Simulation summary

DFT-r2SCAN run on hexagonal HgNa6O4 in P63mc, hexagonal finished: unit cell volume (Z = 2) = 320.1 Å³
DFT-r2SCAN run on rhombohedral InRb2CsI6 in R3, rhombohedral finished: cell volume (hexagonal axes) = 1576 Å³, number of formula units Z = 3
DFT-PBEsol run on SnGe2SiS8 in P-4 finished: conventional cell volume = 288.7 Å³, number of formula units Z = 1
DFT-PBE run on tetragonal Ga8NiSc2 in P4/mmm, tetragonal finished: unit-cell volume = 185.8 Å³, number of atoms in the cell = 11